Calculated properties

Calculations on MgIr$_2$Al in Fm$\bar{3}$m with DFT (r2SCAN) yield an Ir-5d N(E$_F$) per eV per Ir atom of 0.27 and an Al-3p N(E$_F$) per eV per Al atom of 0.18.

Calculations on CaInBi2 in P4/mmm with r2SCAN+rVV10 yield a bulk modulus of 37 GPa.